- La2Si2O7 (space group P1): r²SCAN K/μ 2.31, longitudinal wave velocity 6.31 km/s, S-wave velocity VS 3.31 km/s, mean sound velocity vm 3.70 km/s, θ_Debye 464 K, minimum lattice thermal conductivity 1.3 W/m-K
- tetragonal SnO(001)/orthorhombic BeO₂H₂(011) interface: r²SCAN+rVV10 work of separation 0.239 J/m2, shortest nearest-neighbour distance across the interface 2.62 Å, dipole potential step across the interface 0.394 eV
- Mo₂Tm₂C₃ (space group C2/m): r²SCAN bare Drude plasma energy 2.72 eV, minimum Drude plasma frequency over polarization directions 2.07 eV, lowest volume plasmon energy Ep 17.80 eV, solar absorptance αs (opaque) 51 %, luminous transmittance of a 10 nm thick film 31 %, bandwidth of hyperbolic dispersion 0.00 eV
- Ta₂CaK₂O₇ (space group I4/mmm): r²SCAN effective hole mass parallel to the ab plane 2.5 m_e, mh* along c 48 m_e
- Cu₄Y₃Ge₂Si₂ (space group Immm): r²SCAN magnitude of e²qQ/h at the Ge site 36.4 MHz, highest-frequency Ge NQR line 5.66 MHz, EFG Vzz (Si) 2.79 ×10²¹ V/m², ηQ(Si) 0.73
- AgAlOSe (space group P4/nmm): HSE06 (remark: doubtful: it includes the strain energy of another functional's geometry) formation enthalpy -1.04 eV/atom
- ScAg₇F₁₂ (space group R3̄): r²SCAN bulk modulus 58 GPa
- Sr2RhIrN2 (space group Pmmm): r²SCAN Bader volume averaged over Sr sites 17.4 Å^3, Bader volume averaged over Rh sites 24.3 Å^3, Bader volume averaged over Ir sites 26.3 Å^3, Bader volume averaged over N sites 12.8 Å^3
- pseudocubic Si3P4 (space group P-43m): r²SCANh computed band gap 1.09 eV
- TiSbSe₄ (space group C2/m): r²SCAN+rVV10 interband ε2 at 3 eV 6.4, interband ε2 at 5 eV 13
- CoNaF₆ (space group R3̄m): r²SCAN+U me* 24.00 m_e
- TaCl3Br (space group C2/m): HSE06+D3 isotropic shear modulus μ (Hill approximation) 6.54 GPa, Hill-averaged Young's modulus 16.79 GPa, VRH Poisson's ratio 0.283
- SnSi13 (space group Imm2): r²SCAN a-axis lattice constant 3.902 Å, b-axis lattice constant 27.34 Å, c 5.521 Å
- glassy 80SnO₂–12SiO₂–8ZnO (mol%): r²SCAN+rVV10 (remark: a learned potential made the glass) electronic dielectric constant εel 4.05, static dielectric constant 14.9
- Ga₆RhY₂ (space group P3̄m1): r²SCAN magnitude of e²qQ/h at the Ga site 18.6 MHz, highest-frequency Ga NQR line 10.1 MHz
- Cs2SiSeS2 (space group C2/m): r²SCAN+rVV10 effective electron mass at 13° to the [101] direction 0.83 m_e, electron m* (∥ b) 2.9 m_e, effective electron mass at 9° to the [101̄] direction 3.4 m_e
- Sn₃GaSr (space group C2/m): r²SCAN CIE 1976 lightness 84, CIELAB a* (+ red, − green) 0.00, b* value 1, chroma in the CIE L*a*b* colour space 1
- PbRbIO₆ (space group P6₃22), absolute temperature 300 K: r²SCAN lattice contribution to the thermal conductivity along a within one grain of size 100 nm 2.5 W/m-K, b-axis lattice thermal conductivity of a single 100 nm grain 2.5 W/m-K, c-axis lattice thermal conductivity of a single 100 nm grain 0.66 W/m-K
- Sc₃Se (space group Cmcm): r²SCAN bulk modulus 73 GPa
- PtLi₂Br₅ (space group Cmcm): r²SCAN+rVV10 total DOS at the Fermi energy calculated with SOC 0.06 per eV per atom
- ZrLi₂Rb₂Te₄ (space group C222): PBEsol bulk modulus 14 GPa
- Pd3ScO6 (space group Cmmm): r²SCAN interband ε2 averaged over 800–2500 nm 4.3
- YSeO₄F (space group C2/m), absolute temperature 300 K: r²SCAN CV/V 2.12 MJ/(m³ K)
- ZnRu₅Nb₄ (space group P4/mmm): r²SCAN bulk modulus 231 GPa
- SrLiAs (space group P6̄m2): PBEsol (remark: without LO-TO splitting) highest Γ-point phonon frequency 408 cm⁻¹
- δ′-strontium metasilicate (space group P2₁/c), V_{O} defect, 4e site (0.4, 0.63, 0.55): DD-RSH-CAM (remark: further charges may be stable) trap level Et − Ev (0/2+) 5.20 eV, trap depth Ec − Et (0/2+) 3.57 eV
- CrCo₂Ge Heusler alloy: r²SCAN number of electrons in occupied 3d states per Co atom 7.9, occupied Co 3d band centre relative to EF -2.08 eV, number of electrons in occupied 3d states per Cr atom 5.2, occupied Cr 3d band centre relative to EF -1.94 eV, number of electrons in occupied 4s states per Ge atom 1.4, occupied Ge 4s band centre relative to EF -10.05 eV
- Sn₄Ru₄Ca₃ (space group I4̄3m), 99Ru Mössbauer spectrum: r²SCAN Ru isomer shift relative to Ru metal -0.40 mm/s, Ru quadrupole coupling constant -0.30 mm/s, EFG Vzz (Ru) -3.82 ×10²¹ V/m², ηQ(Ru) 0.00
- InAg₂SbS₄ (space group Pmn2₁), (100) surface, Ag-terminated, with S beneath, from the bulk band edges: r²SCAN+rVV10 surface IP 6.71 eV
- PbNb2O6 (space group C2/m): HSE06 computed direct band gap 4.174 eV, isotropic shear modulus μ (Hill approximation) 45.94 GPa, Hill-averaged Young's modulus 119.1 GPa, VRH Poisson's ratio 0.296, longitudinal sound speed in the polycrystalline material 5.112 km/s, transverse sound velocity vt of the polycrystalline aggregate 2.751 km/s [measured: PbNb2O6 (Amm2): longitudinal speed of sound = 2.7 km/s (piezoelectric transducer material, density 5.9 g/cm3); PbNb2O6 (phase not stated): Young's modulus = 40 GPa (ceramic)]
- barium indate (Ba₂In₂O₅) (space group P4/mmm): r²SCAN + SOC energy separation of the spin-split valence bands 0.00 meV, spin-splitting parameter α of the valence band 0.00 eV Å, spin-orbit-induced spin splitting in the conduction band 0.00 meV, spin-splitting strength α in the conduction band 0.00 eV Å
- interface between AgZn and amorphous Al₂O₃: r²SCAN (remark: a learned potential made the glass) work function of the separated electrode 4.195 eV, unrelaxed Wad 0.863 J/m2